Simulation summary

RuZnSb6 (space group C2/m) by r²SCAN+rVV10 → distance to the convex hull 95 meV per atom, cohesive energy per atom 3.18 eV/atom, D(E_F) 0.47 per eV per atom, bare Sommerfeld coefficient 8.80 mJ/(mol K²), ρ_calc 7.07 g/cc, energy of formation including the spin-orbit interaction -0.038 eV/atom
Fe2Ga3 (space group P-3m1), (0001) surface, 4.9 Å film by PBEsol+DMFT → Sommerfeld coefficient γ 132.70 mJ/(mol K²)
Sr2Pd4GeSi3 (space group P-4m2) by DFT (r2SCAN) → distance to the convex hull 35 meV per atom, cohesive energy per atom 4.51 eV/atom, D(E_F) 0.45 per eV per atom, bare Sommerfeld coefficient 10.7 mJ/(mol K²), ρ_calc 6.69 g/cc
Sr3PdGa2 intermetallic (space group Pnma, #62) by DFT (r2SCAN) → distance to the convex hull 56 meV per atom, cohesive energy per atom 3.03 eV/atom, D(E_F) 0.79 per eV per atom, bare Sommerfeld coefficient 11.10 mJ/(mol K²), ρ_calc 4.56 g/cc